When rhombohedral Ac2TeSe [R-3m, rhombohedral] is calculated with r²SCAN+rVV10, the magnetic moment is 0.00 μB/formula unit.
We ran r2SCAN on florenskyite (TiFeP) and found that its net magnetic moment is 0.00 μB per formula unit.
When monoclinic Pb3WO6 [P21/c, monoclinic] is calculated with HSE06+D3, the total spin moment is 0.00 μB per formula unit.
When rhombohedral LaYNi7 [R3m, rhombohedral] is calculated with r2SCAN (remark: another spin order may be lower), the total moment μ_tot is 1.65 μB per formula unit.